DFT results

We ran r2SCAN on orthorhombic Ga2Ir5Si (#55) and found that its abs. cross section per particle volume (small sphere in water, 400–700 nm) is 11 μm²/μm³ and its abs. cross section per particle volume (small sphere in water, 700–1350 nm) is 3.6 μm²/μm³.
We ran r2SCAN on cubic GaPdLi2 (#216) and found that its abs. cross section per particle volume (small sphere in water, 400–700 nm) is 42 μm²/μm³ and its abs. cross section per particle volume (small sphere in water, 700–1350 nm) is 1.4 μm²/μm³.